First-principles data

| Crystal | Symmetry | Method | low-frequency dielectric constant used as input to AMSET | Effective PO phonon energy ħω_PO [meV] |
|---|---|---|---|---|
| cubic Mg2Si | Fm-3m | phonons at Γ and the response to a field (r2SCAN) | 19.5 | 44 |